Computed values

Q: What does r²SCAN give for Cu₂GeK₂S₄ [P2/c]?
A: The elastic stiffness constant C11 is 55.0 GPa, the elastic stiffness constant C12 is 25.2 GPa, the elastic stiffness constant C13 is 24.0 GPa, the elastic stiffness constant C22 is 57.4 GPa, the elastic stiffness constant C23 is 34.0 GPa and the elastic stiffness constant C33 is 59.0 GPa.

Q: What does r²SCAN give for Sr2MgPd4Zn3 [P-4m2]?
A: The principal component of the electric field gradient at the strontium site is 0.69 ×10²¹ V/m², the asymmetry parameter η of the Sr EFG tensor is 0.02, the magnitude of CQ(Sr) is 5.07 MHz, the highest NQR transition frequency for Sr is 0.845 MHz, the principal component of the electric field gradient at the magnesium site is 0.51 ×10²¹ V/m² and the asymmetry parameter η of the Mg EFG tensor is 0.00.

Q: What does r2SCAN+D3(BJ) give for SSe₃Sn₂ [P3m1]?
A: The DOS near EF (about ±0.2 eV) is 0.343 states/eV per atom.

Task: estimate the PBEsol result for AsC₂SbZr₄ [P-6m2].
Answer: volume 16.7 Å³ per atom

Q: What does derived from AMSET without the carriers' screening of phonons (r2SCAN's bands fitted to HSE06's, with spin-orbit coupling), and from the phonons' Boltzmann equation (r2SCAN) give for CuAlSeS [I212121]?
A: The ZT_max (p-type, T = 600 K, κph scaled from 300 K) is 0.356.

Q: What does r²SCAN give for Ca2Pd5SnGe2 [P4/mbm]?
A: The principal component of the electric field gradient at the germanium site is 1.99 ×10²¹ V/m², the asymmetry parameter η of the Ge EFG tensor is 0.07, the magnitude of CQ(Ge) is 9.43 MHz and the highest NQR transition frequency for Ge is 1.57 MHz.

Task: estimate the PBEsol+SOC result for GeTa [I4₁md].
Answer: DOS near EF (about ±0.2 eV) 0.829 states/eV per atom and ⟨vF⟩ 2.257 10⁵ m/s

Q: What does PBEsol give for N₅Nb₂TaV₂ [P3m1]?
A: The DOS near EF (about ±0.2 eV) is 0.150 states/eV per atom, the shear modulus (VRH average) is 239.4 GPa, the VRH-averaged elastic modulus E is 582.7 GPa, the stiffness matrix element C11 is 617.6 GPa, the stiffness matrix element C12 is 207.8 GPa and the stiffness matrix element C13 is 151.0 GPa.